First-principles data

Ag2CaSiS4 (space group Pmn2_1), biaxially strained by +3% in the (001) plane, cell otherwise fixed
functional: r2SCAN meta-GGA
median optical transition energy E_med: 6.229 eV
E_strain: 15.02 meV atom⁻¹
mean in-plane stress (negative in compression): 3.337 GPa

SiC2N4 (space group Pn-3m), (111)-plane biaxial strain: +3.6%
functional: DFT (PBEsol)
median optical transition energy E_med: 6.055 eV
mean in-plane stress (negative in compression): 2.590 GPa

Sr3ZnO4 (space group Amm2), on the lattice of Ba3ZnO4
functional: G0W0+BSE
median optical transition energy E_med: 5.944 eV

Fr4AgBr3 (space group Cmmm)
functional: r2SCAN meta-GGA
median optical transition energy E_med: 7.355 eV

Cu3AgZn2Si2Te8 (space group C2), (010)-plane biaxial strain: +0.5%
functional: DFT (PBEsol)
median optical transition energy E_med: 2.992 eV
E_strain: 0.248 meV atom⁻¹
mean in-plane stress (negative in compression): 0.315 GPa